Simulation summary

ClCu₆LuO₈ (Fm3̄m, #225); r2SCAN; cell volume V 763.5 Å³; number of atoms in the cell 64; volume per atom 11.93 Å³
AlGaInN₃ (Imm2, #44); LAK; volume of the unit cell (Z = 2) 151.7 Å³
In₂La₃Pd₃Sn (Amm2, #38); r2SCAN; unit cell volume 433.6 Å³; number of formula units Z 2
Ba₂GdInSe₅ (Cmc2₁, #36); vdW-DF2; unit cell volume (Z = 4) 1198 Å³
MgGa2PbN4 (I-42m); WC; cell volume (Z = 2) 212.9 Å³
YSc2N3 (P-3m1); PBE; cell volume V (6 atoms) 75.29 Å³
Al₆As₂PSb₃ (P3m1, #156); PBEsol; cell volume V (12 atoms) 305.6 Å³
CGaHf₂ (P6₃/mmc, #194); r2SCAN+SOC; volume of the conventional unit cell (8 atoms) 129.2 Å³
WMoRu6 (P-6m2); r2SCAN; volume of the conventional unit cell 112.1 Å³; number of formula units Z 1
H₆N₃OP (P2₁/c, #14); r2SCAN+rVV10; cell volume V (Z = 4) 373.6 Å³
ordered ScSb₀.₅P₀.₅ (P6₃/mmc, #194); PET-OMAD-S (machine-learned potential); unit cell volume (8 atoms) 168.2 Å³
Ti5C2S (Cmcm); r2SCAN; unit cell volume (32 atoms) 416.6 Å³